TlInCuCl2Br2 [Cmmm] | PBEsol+DMFT | γ_el 8.442 mJ/(mol K²)
In3Ir2Ca3 [Pnma] | r²SCAN | distance to the convex hull 35 meV/atom | cohesive energy E_c 4.00 eV atom⁻¹ | electronic density of states at the Fermi level N(E_F) 0.50 per eV per atom | bare linear specific-heat coefficient γ_b 9.44 mJ/(mol K²) | crystallographic density D_x 7.15 g/cm3 | ΔE_f with SOC -0.530 eV atom⁻¹